Computed values

Compound, Symmetry, Method, Remark, Result
BaNi2Sn2O7, I4/mmm, r2SCAN+rVV10, not the ground state, magnetic moment 4.00 μB per formula unit
Cu₅AuGe₅BO₁₈, P1, r2SCAN+U, -, net magnetic moment 0.00 μB/formula unit
manganese phosphorus triselenide (MnPSe₃), C2/m, DFT-LDA, other calculations of this phase find no net moment, net magnetic moment 4.50 μB/formula unit
TaV2MoO6, R3, DFT-LDA, "doubtful: the cells may differ in a second way, such as a distortion that only some of them made, so their differences needn't come from the stated change; other calculations of this phase find no net moment", net moment per formula unit 3.12 μB